Computed values

* Sc3Pd12Sn (P4/mmm): DFT-r2SCAN (remark: metallic, and in good metals electrons carry most of the heat) bulk over shear modulus 2.74, longitudinal sound speed 4.88 km/s, transverse sound speed 2.41 km/s, mean sound speed 2.71 km/s, Debye temperature 322 K, minimum lattice thermal conductivity 0.86 W/(m K)
* DyNi(SO4)(OH)3 (Pnma): r2SCAN+U bulk over shear modulus 1.96, longitudinal sound speed 5.44 km/s, transverse sound speed 3.00 km/s, mean sound speed 3.34 km/s, Debye temperature 462 K, minimum lattice thermal conductivity 1.4 W/(m K)
* CsP7 (Pbcm): r2SCAN+rVV10 bulk over shear modulus 1.62, longitudinal sound speed 3.49 km/s, transverse sound speed 2.03 km/s, mean sound speed 2.25 km/s, Debye temperature 226 K, minimum lattice thermal conductivity 0.48 W/(m K)
* BaPdSb (P-6m2): r2SCAN+rVV10 (remark: metallic, and in good metals electrons carry most of the heat) bulk over shear modulus 2.67, longitudinal sound speed 3.58 km/s, transverse sound speed 1.79 km/s, mean sound speed 2.01 km/s, Debye temperature 193 K, minimum lattice thermal conductivity 0.42 W/(m K)
* Na5VO5 (Pbcm): DFT-r2SCAN bulk over shear modulus 1.78, longitudinal sound speed 5.72 km/s, transverse sound speed 3.24 km/s, mean sound speed 3.61 km/s, Debye temperature 449 K, minimum lattice thermal conductivity 1.2 W/(m K)
* Ti2Mo2C3 (C2/m): DFT-r2SCAN (remark: metallic, and in good metals electrons carry most of the heat) bulk over shear modulus 1.61, longitudinal sound speed 7.96 km/s, transverse sound speed 4.64 km/s, mean sound speed 5.14 km/s, Debye temperature 679 K, minimum lattice thermal conductivity 1.9 W/(m K)
* C26H20Mn2N4O12P2 (P-1): r2SCAN+rVV10 bulk over shear modulus 2.67, longitudinal sound speed 3.87 km/s, transverse sound speed 1.93 km/s, mean sound speed 2.17 km/s, Debye temperature 298 K, minimum lattice thermal conductivity 0.92 W/(m K)
* Mg2ZnF6 (P-3m1): DFT-r2SCAN bulk over shear modulus 1.94, longitudinal sound speed 5.95 km/s, transverse sound speed 3.29 km/s, mean sound speed 3.67 km/s, Debye temperature 487 K, minimum lattice thermal conductivity 1.4 W/(m K)
* Ba3Ga2As4 (C2/c): r2SCAN+rVV10 bulk over shear modulus 2.73, longitudinal sound speed 3.47 km/s, transverse sound speed 1.72 km/s, mean sound speed 1.93 km/s, Debye temperature 185 K, minimum lattice thermal conductivity 0.40 W/(m K)
* RbMnZrF7 (Cmcm): r2SCAN+U bulk over shear modulus 2.33, longitudinal sound speed 5.14 km/s, transverse sound speed 2.69 km/s, mean sound speed 3.00 km/s, Debye temperature 361 K, minimum lattice thermal conductivity 0.95 W/(m K)
* MgTi2Pd9 (P4/mmm): DFT-r2SCAN (remark: metallic, and in good metals electrons carry most of the heat) bulk over shear modulus 2.51, longitudinal sound speed 5.13 km/s, transverse sound speed 2.62 km/s, mean sound speed 2.93 km/s, Debye temperature 355 K, minimum lattice thermal conductivity 0.95 W/(m K)
* In3AsTeSe2 (Cm): r2SCAN+rVV10 bulk over shear modulus 1.88, longitudinal sound speed 3.17 km/s, transverse sound speed 1.77 km/s, mean sound speed 1.97 km/s, Debye temperature 187 K, minimum lattice thermal conductivity 0.38 W/(m K)